DFT results

We ran r2SCAN on high-temperature WLa2O6 and found that its wavenumber of the highest-lying longitudinal polar phonon is 913 cm^-1.